First-principles data

According to r²SCAN, Li2AuTaTe4 (space group Pma2) has a conventional cell volume (16 atoms) of 543.7 Å³.
At the r²SCAN level, MgAl2SiP4 (space group P-42m) shows a conventional cell volume (8 atoms) of 165.0 Å³ and a volume per atom of 20.62 Å³.
At the PBE level, RbPrMnS₄ (space group P2₁/c) shows a conventional cell volume of 763.8 Å³ and a number of formula units Z of 4.
According to PBE, MoRuSe2Te2 (space group P2/m) has a conventional cell volume (6 atoms) of 131.5 Å³.
According to HSE12s, Zn₅S₄Te (space group P3m1) has a conventional cell volume (20 atoms) of 433.6 Å³ and a volume per atom of 21.68 Å³.
According to mBEEF, KLiNb₂O₆ (space group R3) (remark: doubtful) has a conventional cell volume (hexagonal axes) of 387.9 Å³ and a number of formula units Z of 3.
According to SevenNet-l3i5 (machine-learned potential), SnZn₂O₃ (space group Imm2) has a conventional cell volume (Z = 2) of 175.0 Å³.
At the r²SCAN level, Cs₂KIrH₆ (space group Fm3̄m) shows a conventional cell volume of 691.0 Å³, a number of atoms in the cell of 40 and a volume per atom of 17.27 Å³.
According to EAM (force field), Ti₂Fe (space group I4/mmm) (remark: doubtful: it relaxed to a cell whose proportions differ from the given one's by over 8%) has a conventional cell volume (Z = 2) of 90.75 Å³.
According to r2SCAN+U+rVV10, MnGe₃O₇ (space group R3̄) has a conventional cell volume (hexagonal axes, Z = 6) of 741.2 Å³.
According to PBEsol, ScIrPdB₂ (space group I4̄m2) has a conventional cell volume (10 atoms) of 120.3 Å³.
According to PBEsol, InGa₃As₂P₂ (space group Amm2) has a conventional cell volume of 362.4 Å³, a number of formula units Z of 2 and a volume per atom of 22.65 Å³.
At the r²SCAN level, Ga₃PAs₂ (space group Cmc2₁) shows a conventional cell volume (Z = 4) of 524.7 Å³.
At the PBEsol level, HfSiO4 (space group R-3m) shows a conventional cell volume (hexagonal axes, 18 atoms) of 165.8 Å³ and a volume per atom of 9.213 Å³.
At the HSE06 level, Lu₂Cr₇N₉ (space group C2/m) shows a conventional cell volume of 353.9 Å³ and a number of atoms in the cell of 36.
According to r2SCAN+rVV10, Zn5S2SeTe2 (space group C2/m) has a conventional cell volume of 393.4 Å³, a number of atoms in the cell of 20 and a volume per atom of 19.67 Å³.
According to PET-OMat-S (machine-learned potential), Mn₃Co₅ (space group Pmm2) has a conventional cell volume (8 atoms) of 82.84 Å³.
According to PBEsol, In4Sb3As (space group P-43m) has a conventional cell volume of 264.3 Å³ and a number of formula units Z of 1.
At the HSE06 level, BaCa₂PBi (space group P4mm) shows a conventional cell volume (Z = 1) of 193.4 Å³.
At the PBEsol level, AgHoO₂ (space group R3̄m) (remark: not the ground state) shows a conventional cell volume (hexagonal axes, 12 atoms) of 164.1 Å³.
At the r2SCAN+U level, TiVO₄ (space group P2/c) shows a conventional cell volume (Z = 2) of 120.4 Å³ and a volume per atom of 10.03 Å³.
According to LDA, cubic Laves phase YbCo₂ (remark: doubtful) has a conventional cell volume (24 atoms) of 309.6 Å³.
According to PBEsol, TiSn3Sb5 (space group Pm) has a conventional cell volume of 1910 Å³ and a number of atoms in the cell of 72.
At the r²SCAN level, tungsten silicide (space group Cmcm) shows a conventional cell volume of 163.9 Å³, a number of formula units Z of 4 and a volume per atom of 13.66 Å³.
At the PBEsol level, chromic sulfide (space group R3̄c) shows a conventional cell volume (hexagonal axes, 30 atoms) of 463.3 Å³.
According to PBE+D3(BJ), demicheleite-(I) (BiSI) (space group Pnma) has a conventional cell volume of 358.3 Å³ and a number of atoms in the cell of 12.
At the PBE+U level, K₂Na₄Ni₂O₅ (space group P4₂/mnm) shows a conventional cell volume of 421.5 Å³ and a number of atoms in the cell of 26.
According to LDA, TaZnNi (space group P6₃/mmc) has a conventional cell volume (Z = 2) of 80.36 Å³.
At the r²SCAN level, Ta5AlGe2 (space group I4/mcm) shows a conventional cell volume of 534.1 Å³ and a number of atoms in the cell of 32.
At the WC level, La₂PdAs₂ (space group P6₃/mmc) shows a conventional cell volume (10 atoms) of 246.6 Å³.
At the r²SCAN level, TiCrAs (space group Pnma) shows a conventional cell volume of 179.4 Å³ and a number of atoms in the cell of 12.
According to PBEsol, UIr2Si2 (space group P4/nmm) (remark: not the ground state) has a conventional cell volume (Z = 2) of 161.6 Å³.